La₅YGe₄ in P4/mmm, no. 123 / r2SCAN / conventional cell volume (Z = 1) 270.3 Å³
rock-salt SrSe in Fm3̄m, no. 225 / TPSS / conventional cell volume (Z = 4) 248.9 Å³
CdBiS2Br in C2/m / MS-B86bl / conventional cell volume 530.0 Å³ / number of atoms in the cell 20
Nb₁₅MoO₄₀F in C2, no. 5 / r2SCAN / conventional cell volume 1589 Å³ / number of atoms in the cell 114
YOI in P4/nmm, no. 129 / HSE06+D3 / conventional cell volume 134.4 Å³ / number of atoms in the cell 6
BiSbTe₃ in C2/m, no. 12 / PBEsol / conventional cell volume 644.6 Å³ / number of formula units Z 4 / volume per atom 32.23 Å³
Cs3Pa2Se5F2 in I4/mmm / r2SCAN+rVV10 / conventional cell volume 809.3 Å³ / number of formula units Z 2 / volume per atom 33.72 Å³
Mg3CdZn2Se6 in P3m1 / PET-OMat-S (machine-learned potential) / conventional cell volume (12 atoms) 315.8 Å³
ThRu3Si2 in P6/mmm / r2SCAN / conventional cell volume 98.16 Å³ / number of atoms in the cell 6 / volume per atom 16.36 Å³
DyCuNiSb₂ in P4/nmm, no. 129 / PBE / conventional cell volume (10 atoms) 201.9 Å³
LiCaMg₄Cr₄Si₅O₂₀(AsO₄) in I4̄c2, no. 120 / r2SCAN+U / conventional cell volume 1621 Å³ / number of atoms in the cell 160 / volume per atom 10.13 Å³
Eu(CH3ON)2(HCO2)3 in C2 / r2SCAN / conventional cell volume 515.0 Å³ / number of formula units Z 2
Sn₂TiSe₄Te₂ in C2/m, no. 12 / rVV10 / conventional cell volume (18 atoms) 517.8 Å³
Hg₂Mn₆S₇Se in P3m1, no. 156 / r2SCAN (remark: not the ground state) / conventional cell volume 379.2 Å³ / number of formula units Z 1 / volume per atom 23.70 Å³
VSn in I4/mmm, no. 139 / HSE03 / conventional cell volume (Z = 4) 150.0 Å³ / volume per atom 18.75 Å³
ordered AlP₀.₅As₀.₅ in P4̄m2, no. 115 / GFN1-xTB (tight binding) / conventional cell volume 85.79 Å³ / number of atoms in the cell 4